[PET-MAD-S 1.6 (machine-learned potential)] trigonal CsLiCdS2 (space group P3m1, no. 156): unit cell volume (5 atoms) = 130.7 Å³
[r²SCAN] Cu2IrGa (space group F-43m): unit cell volume = 205.9 Å³, number of atoms in the cell = 16